crystal; symmetry; system; functional; remark; result; observed
V9InSn2; P-3c1, no. 165; -; PBEsol; -; "density 7.61 g/cc; energy above the lowest-energy combination of other phases 46 meV/atom; density of states at the Fermi level 1.64 per eV per atom"; -
PbSiTe2; Pm, no. 6; -; r²SCAN+rVV10; -; "density 6.46 g/cc; energy above the lowest-energy combination of other phases 229 meV/atom; cohesive energy of the solid 3.29 eV/atom"; -
amorphous Ti79Ta21 oxide; -; -; r²SCAN+rVV10; a learned potential made the glass; "density 4.977 g/cc; Young's modulus 116.989 GPa; average coordination number of the cations 5.729; mean nearest-neighbour bond distance 1.947 angstrom; formation energy -3.231 eV/atom"; -
strontium nickel tungstate; C2/m, no. 12; -; r²SCAN+U; -; density 6.94 g/cc; Sr2NiWO6 (tetragonal double perovskite, I4/m): density = 6.97 g/cm³ (powder, nanostructure, 292 K, X-ray density, nanocrystalline, 49 nm crystallites, XRD Rietveld refinement)
amorphous Ge24Ga12Te64; -; -; r²SCAN+rVV10; a learned potential made the glass; "density 5.392 g/cc; Young's modulus 23.627 GPa; average atomic coordination 2.870; mean nearest-neighbour bond distance 2.683 angstrom; formation energy -0.049 eV/atom"; -
TiVS2; P312, no. 149; -; r2SCAN; -; "density 4.805 g/cc; average nearest-neighbor distance ⟨d_NN⟩ 2.414 angstrom; lattice constant a 5.607 angstrom; c-axis lattice parameter 6.204 angstrom"; -
ordered Sn0.375Ge0.5Si0.125; I-42m, no. 121; -; r²SCAN+rVV10; -; "density 5.32 g/cc; energy above the lowest-energy combination of other phases 41 meV/atom; cohesive energy of the solid 3.89 eV/atom"; -
Y3RhIr2; Cmmm; -; r2SCAN; -; "density 10.5 g/cc; incompressibility K 129 GPa"; -
GeV2S5; P-4m2; -; r²SCAN+rVV10; -; "density 3.69 g/cc; energy above the lowest-energy combination of other phases 26 meV/atom; cohesive energy of the solid 4.57 eV/atom"; -
Hf–Si–Ti–Zr–O glass (22.3 at.% Hf, 5.3 at.% Si, 3 at.% Ti, 2.7 at.% Zr and 66.7 at.% O); -; -; r²SCAN+rVV10; a learned potential made the glass; "density 7.462 g/cc; Young's modulus 129.588 GPa; average coordination number of the cations 5.899; mean nearest-neighbour bond distance 2.043 angstrom; formation energy -3.545 eV/atom"; -
Hf12Zr4N15F; P-3m1, no. 164; NM calculation; r2SCAN; -; "density 11.98 g/cc; cohesive energy of the solid 7.25 eV/atom; density of states at the Fermi level 0.257 per eV per atom"; -
KCaSb; P4/nmm, no. 129; -; r2SCAN; -; "density 2.85 g/cc; energy above the lowest-energy combination of other phases -65 meV/atom; cohesive energy of the solid 2.82 eV/atom"; -
V7SiO20; P-1, no. 2; -; r²SCANh; -; "density 3.02 g/cc; energy above the lowest-energy combination of other phases 85 meV/atom"; -
corundum-type iridium(III) oxide; -; NM calculation; r2SCAN; -; "density 13.06 g/cc; cohesive energy of the solid 5.01 eV/atom"; -
CsTa3SnSb4; P6/mmm, no. 191; -; r²SCAN+rVV10; -; "density 8.06 g/cc; cohesive energy of the solid 4.80 eV/atom; density of states at the Fermi level 0.208 per eV per atom"; -
Sn–Zn–Si–O glass (20.2 at.% Sn, 8.3 at.% Zn, 7.6 at.% Si and 63.9 at.% O); -; -; r²SCAN+rVV10; a learned potential made the glass; "density 5.493 g/cc; Young's modulus 103.372 GPa; average coordination number of the cations 5.056; mean nearest-neighbour bond distance 1.974 angstrom; formation energy -1.959 eV/atom"; -